## Y(BH4)3 (Fm-3c), interstitial Li
r2SCAN with HSE06 band edges results
zero-phonon line energy E_ZPL for capture of a hole by the defect with charge 0: 5.27 eV
relaxation energy for hole capture in charge state 0: 0.35 eV
PL band maximum ħω_max for radiative capture of a VBM hole in charge state 0: 4.93 eV
PL FWHM (300 K, hole capture, initial charge 0): 0.45 eV

## calcium aluminum arsenide (Ca₃Al₂As₄) (C2/c, No. 15), O_As center, at (0.15, 0.09, 0.94), Wyckoff 8f
r2SCAN with HSE06 band edges results
remark: further charges may be stable
zero-phonon line energy E_ZPL for capture of a hole by the defect with charge -1: 1.13 eV
relaxation energy for hole capture in charge state -1: 0.58 eV
mean phonon energy ħω for hole capture at q = -1: 34 meV
S (Huang–Rhys, lower bound) for h⁺ capture at q = -1: 17.2
classical activation energy for non-radiative capture of a hole by the defect with charge -1: 0.13 eV
PL band maximum ħω_max for radiative capture of a VBM hole in charge state -1: 0.55 eV

## magnesium zinc selenide (MgZn₃Se₄) (P4̄3m, No. 215), Seᵢ center
r2SCAN with HSE06 band edges results
remark: further charges may be stable
zero-phonon energy for electron capture at a centre of charge +2: 2.23 eV
lattice relaxation energy for electron capture by the +2 charge state: 0.90 eV
emission peak energy for radiative electron capture in charge state +2: 1.34 eV
emission linewidth at 300 K for electron capture by the +2 charge state: 0.52 eV

## rhombohedral lanthanum gallate (R3̄c, No. 167), Mg_Ga center
r2SCAN with HSE06 band edges results
zero-phonon energy for electron capture at a centre of charge 0: 4.85 eV
lattice relaxation energy for electron capture by the 0 charge state: 1.01 eV
mean phonon energy of the q → q − 1 electron-capture transition with q = 0: 51 meV
lower bound on the electron–phonon coupling strength (Huang–Rhys S) for electron capture at defect charge 0: 19.9
configuration-coordinate crossing-point barrier for electron capture by the 0 charge state: 3.63 eV
emission peak energy for radiative electron capture in charge state 0: 3.84 eV

## indium gallium zinc oxide (ZnInGaO₄) (R3m, No. 160), As_O center, 3a position with (x, y, z) = (0, 0, 0.36)
r2SCAN with HSE06 band edges results
remark: further charges may be stable
zero-phonon line energy E_ZPL for capture of a hole by the defect with charge -1: 2.63 eV
relaxation energy for hole capture in charge state -1: 0.64 eV
mean phonon energy ħω for hole capture at q = -1: 50 meV
S (Huang–Rhys, lower bound) for h⁺ capture at q = -1: 12.9
classical activation energy for non-radiative capture of a hole by the defect with charge -1: 1.54 eV
PL band maximum ħω_max for radiative capture of a VBM hole in charge state -1: 1.99 eV

## m-zirconia, Pt_Zr center
r2SCAN with HSE06 band edges results
zero-phonon energy for electron capture at a centre of charge -1: 2.72 eV
lattice relaxation energy for electron capture by the -1 charge state: 2.48 eV
mean phonon energy of the q → q − 1 electron-capture transition with q = -1: 29 meV
configuration-coordinate crossing-point barrier for electron capture by the -1 charge state: 0.01 eV

## VO(PO4) (P4/n), V vacancy
r2SCAN+rVV10 with HSE06 band edges results
remark: further charges may be stable
zero-phonon energy for electron capture at a centre of charge 0: 1.63 eV
lattice relaxation energy for electron capture by the 0 charge state: 0.86 eV
emission peak energy for radiative electron capture in charge state 0: 0.77 eV
emission linewidth at 300 K for electron capture by the 0 charge state: 0.67 eV

## mercury cadmium oxide (HgCdO₂) (C2/m, No. 12), Cdᵢ center
DFT-HSE06 results
remark: further charges may be stable; The perfect crystal gains by a distortion that a defect or a carrier set off in the larger supercell, so it is probably unstable at 0 K, and these numbers are for the undistorted form
zero-phonon line energy E_ZPL for capture of a hole by the defect with charge +1: 1.27 eV
relaxation energy for hole capture in charge state +1: 0.61 eV
mean phonon energy ħω for hole capture at q = +1: 30 meV
classical activation energy for non-radiative capture of a hole by the defect with charge +1: 0.18 eV
PL band maximum ħω_max for radiative capture of a VBM hole in charge state +1: 0.66 eV
PL FWHM (300 K, hole capture, initial charge +1): 0.44 eV

## ZnInAsTe (R3m), As vacancy
r2SCAN+rVV10 with HSE06 band edges results
remark: further charges may be stable
zero-phonon energy for electron capture at a centre of charge 0: 0.61 eV
lattice relaxation energy for electron capture by the 0 charge state: 0.21 eV
mean phonon energy of the q → q − 1 electron-capture transition with q = 0: 15 meV
lower bound on the electron–phonon coupling strength (Huang–Rhys S) for electron capture at defect charge 0: 14.7
configuration-coordinate crossing-point barrier for electron capture by the 0 charge state: 0.19 eV
emission peak energy for radiative electron capture in charge state 0: 0.40 eV

## Ga7BN8 (Cm), Ga on N's site, site 4b at 0.08 0.28 0.53
r2SCAN with HSE06 band edges results
remark: further charges may be stable
zero-phonon line energy E_ZPL for capture of a hole by the defect with charge +1: 1.74 eV
relaxation energy for hole capture in charge state +1: 0.78 eV
mean phonon energy ħω for hole capture at q = +1: 51 meV
S (Huang–Rhys, lower bound) for h⁺ capture at q = +1: 15.2
classical activation energy for non-radiative capture of a hole by the defect with charge +1: 0.30 eV
PL band maximum ħω_max for radiative capture of a VBM hole in charge state +1: 0.96 eV

## Cu₁₀Te₄S₁₃ (Cm, No. 8), Te_Cu center, 2a position with (x, y, z) = (0, 0, 0)
r2SCAN with HSE06 band edges results
zero-phonon energy for electron capture at a centre of charge +1: 0.78 eV
lattice relaxation energy for electron capture by the +1 charge state: 0.44 eV
mean phonon energy of the q → q − 1 electron-capture transition with q = +1: 15 meV
lower bound on the electron–phonon coupling strength (Huang–Rhys S) for electron capture at defect charge +1: 30.4
configuration-coordinate crossing-point barrier for electron capture by the +1 charge state: 0.06 eV

## Cd₄SeS₃ (R3m, No. 160), Sᵢ center
r2SCAN+rVV10 with HSE06 band edges results
zero-phonon energy for electron capture at a centre of charge +1: 1.46 eV
lattice relaxation energy for electron capture by the +1 charge state: 0.36 eV
mean phonon energy of the q → q − 1 electron-capture transition with q = +1: 33 meV
configuration-coordinate crossing-point barrier for electron capture by the +1 charge state: 0.84 eV
emission peak energy for radiative electron capture in charge state +1: 1.10 eV
emission linewidth at 300 K for electron capture by the +1 charge state: 0.34 eV